Calculated properties

With GGA-PBEsol, we obtain for ordered Cd0.5Zn0.5S [P3m1, trigonal] a unit cell volume (8 atoms) of 174.6 Å³.
Calculations on RhPtCu2Al2 [Fmm2, orthorhombic] with PET-OMAD-S (machine-learned potential) yield a volume of the conventional unit cell of 335.0 Å³, a number of formula units Z of 4 and a volume per atom of 13.96 Å³.
With r2SCAN+rVV10, we obtain for Rb3Na5Ti4O12 [Cm, monoclinic] a unit cell volume of 686.9 Å³, a number of formula units Z of 2 and a volume per atom of 14.31 Å³.
With GGA-PBEsol, we obtain for Sr3S2Se [P-3m1, trigonal] a volume of the unit cell of 165.6 Å³, a number of atoms in the cell of 6 and a volume per atom of 27.61 Å³.